formula & space group & theory & result \\
\hline
tetragonal AgIr₄Sc₅ & #123 & r2SCAN & Fermi-level density of states 0.27 per eV per atom \\
Zn5S3TeSe & P1 & r2SCAN & Te–neighbour distance averaged over the 4 closest atoms 2.601 angstrom \\